DFT results

Calculations on scandium telluride (Sc2Te3) in #12 with HSE06+SOC yield a Seebeck coeff. (intrinsic, 3rd most conductive direction, 300 K) of 30 μV K⁻¹, a Seebeck coeff. (intrinsic, 3rd most conductive direction, 600 K) of 0 μV K⁻¹ and a Seebeck coeff. (intrinsic, 3rd most conductive direction, 900 K) of -9 μV K⁻¹.
Calculations on copper tin iridium sulfide (CuSnIrS4) in #74 with HSE06+SOC yield a Seebeck coefficient at zero doping and T = 900 K of -456 μV K⁻¹.
With HSE06+SOC, we obtain for Ag6TaVS8 in P-4m2 a thermoelectric power of the undoped crystal parallel to the a axis at 900 K of 1049 μV K⁻¹ and an intrinsic c-axis thermopower at 900 K of 827 μV K⁻¹.
Calculations on barium lanthanum silver selenide (BaLaAgSe3) in #63 with r2SCAN+SOC yield a Seebeck coefficient at zero doping and T = 900 K of -276 μV K⁻¹.
With r2SCAN+SOC, we obtain for tin selenide (SnSe5) in #12 (remark: The undoped crystal's own electrons and holes change the coefficient by 10 μV/K or more up to 10¹⁸ per cm³ at 600 K and up to 10¹⁹ at 900 K, and the second set's often at heavier doping and lower temperature too. Those values, of which some even have their sign reversed, hang on the gap, and on giving electrons and holes the same relaxation time. r2SCAN usually makes a gap too narrow. HSE06 gives these bands a gap of 0.76 eV) a Seebeck coeff. (intrinsic, 3rd most conductive direction, 300 K) of -250 μV K⁻¹, a Seebeck coeff. (intrinsic, 3rd most conductive direction, 600 K) of -92 μV K⁻¹ and a Seebeck coeff. (intrinsic, 3rd most conductive direction, 900 K) of -43 μV K⁻¹.
With HSE06+SOC, we obtain for potassium selenide (KSe3) in #5 a Seebeck coefficient at zero doping and T = 600 K of -184 μV K⁻¹ and a Seebeck coefficient at zero doping and T = 900 K of -125 μV K⁻¹.
Calculations on Au2AsP2 in #12 with HSE06+SOC yield a Seebeck coeff. (intrinsic, 3rd most conductive direction, 300 K) of 42 μV K⁻¹, a Seebeck coeff. (intrinsic, 3rd most conductive direction, 600 K) of 2 μV K⁻¹ and a Seebeck coeff. (intrinsic, 3rd most conductive direction, 900 K) of -41 μV K⁻¹.
With HSE06+SOC, we obtain for Bi2Ge3Te6 in #166 a thermoelectric power of the undoped crystal parallel to the a axis at room temperature of 175 μV K⁻¹.
Calculations on tantalum antimonide (TaSb2) in #12 with HSE06+SOC yield a Seebeck coefficient along the most conductive principal axis at room temperature without doping of -13 μV K⁻¹, a Seebeck coefficient along the most conductive principal axis at 600 K without doping of -31 μV K⁻¹, a Seebeck coefficient along the most conductive principal axis at 900 K without doping of -45 μV K⁻¹, a Seebeck coeff. (intrinsic, 2nd most conductive direction, 300 K) of -13 μV K⁻¹, a Seebeck coeff. (intrinsic, 2nd most conductive direction, 600 K) of -24 μV K⁻¹ and a Seebeck coeff. (intrinsic, 2nd most conductive direction, 900 K) of -27 μV K⁻¹.
Calculations on Hg5Te4Se in R3m with r2SCAN+SOC (remark: The undoped crystal's own electrons and holes change the coefficient by 10 μV/K or more up to 10¹⁹ per cm³ at 300 K, up to 10²⁰ at 600 K and up to 10²⁰ at 900 K, and the second set's often at heavier doping and lower temperature too. Those values, of which some even have their sign reversed, hang on the overlap, and on giving electrons and holes the same relaxation time. r2SCAN can close a real gap. HSE06 gives these bands no gap) yield a Seebeck coefficient at zero doping and T = 600 K of -24 μV K⁻¹ and a Seebeck coefficient at zero doping and T = 900 K of -20 μV K⁻¹.
With HSE06+SOC, we obtain for CdGeAsP in #9 a Seebeck coefficient along the most conductive principal axis at 600 K without doping of -470 μV K⁻¹, a Seebeck coefficient along the most conductive principal axis at 900 K without doping of -356 μV K⁻¹, a Seebeck coeff. (intrinsic, 2nd most conductive direction, 600 K) of -606 μV K⁻¹, a Seebeck coeff. (intrinsic, 2nd most conductive direction, 900 K) of -393 μV K⁻¹, a Seebeck coeff. (intrinsic, 3rd most conductive direction, 600 K) of -647 μV K⁻¹ and a Seebeck coeff. (intrinsic, 3rd most conductive direction, 900 K) of -411 μV K⁻¹.
With r2SCAN+SOC, we obtain for holmium molybdenum carbide (Ho2Mo2C3) in #12 (remark: The undoped crystal's own electrons and holes change the coefficient by 10 μV/K or more up to 10²¹ per cm³ at 300 K, up to 10²¹ at 600 K and up to 10²¹ at 900 K, and the second set's often at heavier doping and lower temperature too. Those values, of which some even have their sign reversed, hang on the overlap, and on giving electrons and holes the same relaxation time. r2SCAN can close a real gap) a Seebeck coefficient along the most conductive principal axis at room temperature without doping of -2 μV K⁻¹, a Seebeck coefficient along the most conductive principal axis at 600 K without doping of -2 μV K⁻¹, a Seebeck coefficient along the most conductive principal axis at 900 K without doping of -1 μV K⁻¹, a Seebeck coeff. (intrinsic, 2nd most conductive direction, 300 K) of -12 μV K⁻¹, a Seebeck coeff. (intrinsic, 2nd most conductive direction, 600 K) of -18 μV K⁻¹ and a Seebeck coeff. (intrinsic, 2nd most conductive direction, 900 K) of -19 μV K⁻¹.
Calculations on ytterbium indium selenide (YbIn2Se4) in #66 with r2SCAN+SOC (remark: The undoped crystal's own electrons and holes change the coefficient by 10 μV/K or more up to 10²¹ per cm³ at 300 K, up to 10²¹ at 600 K and up to 10²¹ at 900 K, and the second set's often at heavier doping and lower temperature too. Those values, of which some even have their sign reversed, hang on the overlap, and on giving electrons and holes the same relaxation time. r2SCAN can close a real gap. HSE06 gives these bands a gap of 0.88 eV; The holes are so heavy that they may hop rather than move in bands, which the calculation assumes) yield a Seebeck coefficient at zero doping and T = 300 K of -98 μV K⁻¹, a Seebeck coefficient at zero doping and T = 600 K of -76 μV K⁻¹ and a Seebeck coefficient at zero doping and T = 900 K of -75 μV K⁻¹.
With HSE06+SOC, we obtain for Ag2GeTeS2 in #44 a thermoelectric power of the undoped crystal parallel to the a axis at 600 K of -308 μV K⁻¹, a thermoelectric power of the undoped crystal parallel to the a axis at 900 K of -328 μV K⁻¹, an undoped b-axis Seebeck coefficient at 600 K of -736 μV K⁻¹, an undoped b-axis Seebeck coefficient at 900 K of -487 μV K⁻¹, an intrinsic c-axis thermopower at 600 K of -285 μV K⁻¹ and an intrinsic c-axis thermopower at 900 K of -78 μV K⁻¹.
Calculations on orthorhombic WP2 with HSE06+SOC yield a thermoelectric power of the undoped crystal parallel to the a axis at room temperature of 3 μV K⁻¹, a thermoelectric power of the undoped crystal parallel to the a axis at 600 K of 3 μV K⁻¹, a thermoelectric power of the undoped crystal parallel to the a axis at 900 K of 1 μV K⁻¹, an undoped b-axis Seebeck coefficient at room temperature of -13 μV K⁻¹, an undoped b-axis Seebeck coefficient at 600 K of -23 μV K⁻¹ and an undoped b-axis Seebeck coefficient at 900 K of -30 μV K⁻¹.
With HSE06+SOC, we obtain for barium magnesium copper phosphide (Ba3Mg2Cu2P4) in #164 a thermoelectric power of the undoped crystal parallel to the a axis at 600 K of 212 μV K⁻¹ and a thermoelectric power of the undoped crystal parallel to the a axis at 900 K of 138 μV K⁻¹.
With HSE06+SOC, we obtain for defect chalcopyrite ZnGa2Te4 in #82 a Seebeck coefficient at zero doping and T = 900 K of -145 μV K⁻¹.
With r2SCAN+SOC, we obtain for hafnium zirconium platinum antimonide (HfZr2Pt4Sb4) in #121 (remark: The undoped crystal's own electrons and holes change the coefficient by 10 μV/K or more up to 10¹⁸ per cm³ at 900 K, and the second set's often at heavier doping and lower temperature too. Those values hang on the gap, and on giving electrons and holes the same relaxation time. HSE06 gives these bands a gap of 1.15 eV) a Seebeck coefficient at zero doping and T = 600 K of -197 μV K⁻¹ and a Seebeck coefficient at zero doping and T = 900 K of -114 μV K⁻¹.
Calculations on strontium silver fluoride (SrAg6F8) in #148 with r2SCAN+SOC (remark: The undoped crystal's own electrons and holes change the coefficient by 10 μV/K or more up to 10¹⁸ per cm³ at 600 K and up to 10¹⁹ at 900 K, and the second set's often at heavier doping and lower temperature too. Those values, of which some even have their sign reversed, hang on the gap, and on giving electrons and holes the same relaxation time. r2SCAN usually makes a gap too narrow. HSE06 gives these bands a gap of 2.39 eV; The holes are so heavy that they may hop rather than move in bands, which the calculation assumes) yield a thermoelectric power of the undoped crystal parallel to the a axis at 900 K of -615 μV K⁻¹ and an intrinsic c-axis thermopower at 900 K of -626 μV K⁻¹.
Calculations on Sb2Se3 in #43 with HSE06+SOC yield an intrinsic c-axis thermopower at room temperature of 76 μV K⁻¹, an intrinsic c-axis thermopower at 600 K of 105 μV K⁻¹ and an intrinsic c-axis thermopower at 900 K of 100 μV K⁻¹.
With r2SCAN+SOC, we obtain for InAsSe3 in #12 (remark: The undoped crystal's own electrons and holes change the coefficient by 10 μV/K or more up to 10¹⁹ per cm³ at 600 K and up to 10²⁰ at 900 K, and the second set's often at heavier doping and lower temperature too. Those values, of which some even have their sign reversed, hang on the gap, and on giving electrons and holes the same relaxation time. r2SCAN usually makes a gap too narrow. HSE06 gives these bands a gap of 0.87 eV) a Seebeck coefficient along the most conductive principal axis at room temperature without doping of -171 μV K⁻¹, a Seebeck coefficient along the most conductive principal axis at 600 K without doping of -97 μV K⁻¹, a Seebeck coefficient along the most conductive principal axis at 900 K without doping of -90 μV K⁻¹, a Seebeck coeff. (intrinsic, 2nd most conductive direction, 300 K) of -801 μV K⁻¹, a Seebeck coeff. (intrinsic, 2nd most conductive direction, 600 K) of -454 μV K⁻¹ and a Seebeck coeff. (intrinsic, 2nd most conductive direction, 900 K) of -324 μV K⁻¹.
Calculations on Sr6SbP3 in #11 with r2SCAN+SOC (remark: The undoped crystal's own electrons and holes change the coefficient by 10 μV/K or more up to 10¹⁸ per cm³ at 900 K, and the second set's often at heavier doping and lower temperature too. Those values hang on the gap, and on giving electrons and holes the same relaxation time. r2SCAN usually makes a gap too narrow. HSE06 gives these bands a gap of 1.28 eV) yield a Seebeck coefficient along the most conductive principal axis at 600 K without doping of 623 μV K⁻¹, a Seebeck coefficient along the most conductive principal axis at 900 K without doping of 461 μV K⁻¹, a Seebeck coeff. (intrinsic, 2nd most conductive direction, 600 K) of -1058 μV K⁻¹, a Seebeck coeff. (intrinsic, 2nd most conductive direction, 900 K) of -770 μV K⁻¹, a Seebeck coeff. (intrinsic, 3rd most conductive direction, 600 K) of -1064 μV K⁻¹ and a Seebeck coeff. (intrinsic, 3rd most conductive direction, 900 K) of -787 μV K⁻¹.
Calculations on calcium zinc nitride (Ca2ZnN2) in #139 with HSE06+SOC yield a thermoelectric power of the undoped crystal parallel to the a axis at 900 K of 7 μV K⁻¹ and an intrinsic c-axis thermopower at 900 K of 718 μV K⁻¹.
With r2SCAN+SOC, we obtain for Cu3NbTe3Se in #160 (remark: The undoped crystal's own electrons and holes change the coefficient by 10 μV/K or more up to 10¹⁸ per cm³ at 900 K, and the second set's often at heavier doping and lower temperature too. Those values hang on the gap, and on giving electrons and holes the same relaxation time. r2SCAN usually makes a gap too narrow. HSE06 gives these bands a gap of 1.40 eV) a Seebeck coefficient at zero doping and T = 600 K of 288 μV K⁻¹ and a Seebeck coefficient at zero doping and T = 900 K of 200 μV K⁻¹.
Calculations on bismuth copper molybdenum oxide (BiCuMo2O8) in #1 with HSE06+SOC yield a Seebeck coefficient along the most conductive principal axis at 900 K without doping of -476 μV K⁻¹, a Seebeck coeff. (intrinsic, 2nd most conductive direction, 900 K) of -823 μV K⁻¹ and a Seebeck coeff. (intrinsic, 3rd most conductive direction, 900 K) of -87 μV K⁻¹.
Calculations on strontium magnesium antimonide (Sr2MgSb2) in #36 with r2SCAN+SOC (remark: The undoped crystal's own electrons and holes change the coefficient by 10 μV/K or more up to 10¹⁸ per cm³ at 900 K, and the second set's often at heavier doping and lower temperature too. Those values hang on the gap, and on giving electrons and holes the same relaxation time. r2SCAN usually makes a gap too narrow. HSE06 gives these bands a gap of 1.17 eV) yield a Seebeck coefficient at zero doping and T = 600 K of -308 μV K⁻¹ and a Seebeck coefficient at zero doping and T = 900 K of -236 μV K⁻¹.
Calculations on 6R-CaSi2 in R-3m with r2SCAN+SOC (remark: The undoped crystal's own electrons and holes change the coefficient by 10 μV/K or more up to 10²¹ per cm³ at 300 K, up to 10²¹ at 600 K and up to 10²¹ at 900 K, and the second set's often at heavier doping and lower temperature too. Those values, of which some even have their sign reversed, hang on the overlap, and on giving electrons and holes the same relaxation time. r2SCAN can close a real gap. HSE06 gives these bands no gap) yield a thermoelectric power of the undoped crystal parallel to the a axis at room temperature of -17 μV K⁻¹, a thermoelectric power of the undoped crystal parallel to the a axis at 600 K of -32 μV K⁻¹, a thermoelectric power of the undoped crystal parallel to the a axis at 900 K of -44 μV K⁻¹ and an intrinsic c-axis thermopower at 900 K of 25 μV K⁻¹.
With HSE06+SOC, we obtain for hafnium titanium selenide (HfTiSe4) in #10 a Seebeck coefficient at zero doping and T = 300 K of 236 μV K⁻¹, a Seebeck coefficient at zero doping and T = 600 K of 109 μV K⁻¹ and a Seebeck coefficient at zero doping and T = 900 K of 67 μV K⁻¹.
With r2SCAN+SOC, we obtain for calcium copper sulfide (CaCu2S2) in #164 a Seebeck coefficient at zero doping and T = 900 K of -548 μV K⁻¹.
Calculations on erbium hydride (ErH3) in #165 with HSE06 yield a Seebeck coefficient at zero doping and T = 300 K of 33 μV K⁻¹, a Seebeck coefficient at zero doping and T = 600 K of 23 μV K⁻¹ and a Seebeck coefficient at zero doping and T = 900 K of 20 μV K⁻¹.
Calculations on Cu2GeS3 in #44 with HSE06+SOC yield a thermoelectric power of the undoped crystal parallel to the a axis at 600 K of -158 μV K⁻¹, a thermoelectric power of the undoped crystal parallel to the a axis at 900 K of -157 μV K⁻¹, an undoped b-axis Seebeck coefficient at 600 K of -667 μV K⁻¹, an undoped b-axis Seebeck coefficient at 900 K of -441 μV K⁻¹, an intrinsic c-axis thermopower at 600 K of -76 μV K⁻¹ and an intrinsic c-axis thermopower at 900 K of -3 μV K⁻¹.
With r2SCAN+SOC, we obtain for Sn3GeTe4 in #160 (remark: The undoped crystal's own electrons and holes change the coefficient by 10 μV/K or more up to 10¹⁸ per cm³ at 300 K, up to 10¹⁹ at 600 K and up to 10¹⁹ at 900 K, and the second set's often at heavier doping and lower temperature too. Those values hang on the gap, and on giving electrons and holes the same relaxation time. r2SCAN usually makes a gap too narrow. HSE06 gives these bands a gap of 0.17 eV) a thermoelectric power of the undoped crystal parallel to the a axis at room temperature of 24 μV K⁻¹, a thermoelectric power of the undoped crystal parallel to the a axis at 600 K of 85 μV K⁻¹, a thermoelectric power of the undoped crystal parallel to the a axis at 900 K of 122 μV K⁻¹, an intrinsic c-axis thermopower at room temperature of 105 μV K⁻¹, an intrinsic c-axis thermopower at 600 K of 106 μV K⁻¹ and an intrinsic c-axis thermopower at 900 K of 79 μV K⁻¹.